Simulation summary

- Ti6Ru5Ga (space group Immm): r2SCAN meta-GGA ΔEf -0.74 eV/atom
- ordered Hf0.5Zr0.5GeO4 (space group C2/m): WC (remark: doubtful: it includes the strain energy of another functional's geometry) ΔEf -2.54 eV/atom
- SrAcGaO4 (space group I4mm): DFT (PBEsol) ΔEf -2.79 eV/atom
- Rb2TlI3 (space group Immm): PET-OMat-S (machine-learned potential) ΔEf -1.34 eV/atom
- Y3Ni2AgAl3 (space group P-62m): DFT (PBEsol) ΔEf -0.52 eV/atom
- holmium nickel borocarbide (space group I4/mmm): r2SCAN meta-GGA ΔEf -0.58 eV/atom
- RbSb2Po4 (space group P-1): r2SCAN+rVV10 ΔEf -0.28 eV/atom
- hafnium indium carbide (space group R-3m): r2SCAN meta-GGA ΔEf -0.79 eV/atom
- Na2UGeSe4 (space group P2/m): r2SCAN+rVV10 ΔEf -1.17 eV/atom
- ordered Rb1.5Na0.5WO4 (space group P-3m1): r2SCAN meta-GGA ΔEf -2.36 eV/atom
- Ti3V2O8 (space group P42/nnm): r2SCAN+U ΔEf -2.87 eV/atom
- TiVCAs (space group P63mc): r2SCAN meta-GGA ΔEf -0.84 eV/atom